Simulation summary

| formula | space group | functional | result |
|---|---|---|---|
| B2 NiAl | - | PBEsol | cell volume V (2 atoms) 23.44 Å³; volume per atom 11.72 Å³ |
| Ba2IrAuN | P4/mmm | r2SCAN+rVV10 | cell volume V 123.1 Å³; number of atoms in the cell 5 |
| PtNaRbC$_2$ | P3m1, no. 156 | TM | unit cell volume (Z = 1) 113.5 Å³; volume per atom 22.71 Å³ |
| GaPd$_2$ | Pnma, no. 62 | r²SCAN | volume of the conventional unit cell (12 atoms) 175.2 Å³ |
| TiSnPb$_2$O$_6$ | P4/mmm, no. 123 | LAK | volume of the conventional unit cell 131.6 Å³; number of formula units Z 1; volume per atom 13.16 Å³ |
| Ta$_2$Zn$_2$Mg$_2$O$_9$ | P$\bar{3}$c1, no. 165 | r2SCAN+rVV10 | unit cell volume (Z = 2) 321.9 Å³; volume per atom 10.73 Å³ |
| Hg3Te2Cl2 | I213 | r²SCAN | unit-cell volume 846.2 Å³; number of atoms in the cell 28 |
| AlGa$_3$N$_4$ | Cm, no. 8 | r²SCAN | volume of the conventional unit cell 357.5 Å³; number of atoms in the cell 32; volume per atom 11.17 Å³ |